DFT results

formula  symmetry  system  functional  remark  result
Fr₂GeSe₄  C2/m  -  r2SCAN+rVV10  -  energy above hull (E_hull) 0.0 meV per atom; density 5.35 g cm⁻³; E_form (SOC) -0.904 eV/atom
Ni2PtAu  Pmmm  -  r²SCAN  -  DOS(EF) (with SOC) 0.90 per eV per atom
3R-MoTe2  R3m  at 600 K  r2SCAN+rVV10  -  median speed of heat-carrying phonons along the highest-κ direction 2.0 km/s; median lifetime of heat-carrying phonons along the direction of highest thermal conductivity 17 ps
AlAs/In₀.₃₇₅Ga₀.₆₂₅As₀.₁₈₇₅P₀.₈₁₂₅ interface grown on GaAs(001)  -  -  HSE06 + spin-orbit coupling  -  conduction band offset (In₀.₃₇₅Ga₀.₆₂₅As₀.₁₈₇₅P₀.₈₁₂₅ relative to AlAs) 0.000685 eV; valence band offset (AlAs relative to In₀.₃₇₅Ga₀.₆₂₅As₀.₁₈₇₅P₀.₈₁₂₅) -0.206 eV; theoretical Eg(AlAs) 1.97 eV; theoretical Eg(In₀.₃₇₅Ga₀.₆₂₅As₀.₁₈₇₅P₀.₈₁₂₅) 1.77 eV
Co₃SrB₂  P6/mmm  -  r²SCAN  -  unsigned quadrupole coupling constant (QCC) of Co 28.2 MHz; highest-frequency Co NQR line 6.03 MHz; B-site Vzz 0.26 ×10²¹ V/m²; EFG asymmetry (B) 0.00; unsigned quadrupole coupling constant (QCC) of B 0.256 MHz; highest-frequency B NQR line 0.128 MHz
Ti3Sn2O10  Cmm2  -  HSE06  -  theoretical bandgap 3.40 eV
AlIn₄P₄As  Imm2  -  HSE06  -  theoretical bandgap 1.48 eV
amorphous Ge39Te32Se29  -  -  r2SCAN+rVV10  a learned potential made the glass  harmonic phonon specific heat at 500 K 0.267 J g⁻¹ K⁻¹; harmonic phonon specific heat at 600 K 0.268 J g⁻¹ K⁻¹
InCoMg  Pmmm  -  r²SCAN  -  MFA critical temperature Tc 1230 K; TCW -630 K; spin-wave bandwidth 724 meV
lithium metaplumbate  C2/c  -  r²SCAN  -  magnetic moment 0.00 μB per atom
SnCdCuAgSe₄  I-4  Hᵢ, under the most favorable growth conditions for the defect  r2SCAN+rVV10 with HSE06 band edges  -  ΔEf(q = +1) with the Fermi energy at the VBM 0.96 eV; ΔEf(q = 0) with the Fermi energy at the VBM 1.57 eV; ΔEf(q = -1) with the Fermi energy at the VBM 2.40 eV
ZnCdMg₆O₈  Cmmm  Ca_Mg (site 2 of 2), 1 of 12 replaced  HSE06  -  substitution energy E_sub 0.43 eV